DFT results

According to r2SCAN with HSE06 band edges, the point defect Si_{i} in X1-lanthanum monosilicate (remark: further charges may be stable) has a (2-/4-) thermodynamic transition level above the valence band edge of 5.65 eV and a (2-/4-) thermodynamic transition level below the conduction band edge of 0.59 eV.
According to DD-RSH-CAM, the point defect Li_{Zn} in AlZn2O2N in Cmc2_1 (remark: further charges may be stable) has a (0/1-) thermodynamic transition level above the valence band edge of 2.37 eV and a (0/1-) thermodynamic transition level below the conduction band edge of 2.04 eV.
At the PBE0 level, the Hf_{Si}-As_{Si} complex in quartz (silicon(IV) oxide) in P3_221 (remark: As_Si–Hf_Si(-1) has rearranged away from the named sites; the host may rearrange around As_Si–Hf_Si(-1)) shows a (1+/1-) thermodynamic transition level above the valence band edge of 4.30 eV.
According to r2SCAN meta-GGA, the point defect Mg_{i} in a-O0.6Ga0.4 (site-averaged) (remark: the same calculation in HSE06 failed its lab check; a learned potential made the glass; only 1 of 6 sites gave a value) has a (2+/1+) thermodynamic transition level above the valence band edge of 2.79 eV and a (1+/0) thermodynamic transition level above the valence band edge of 2.43 eV.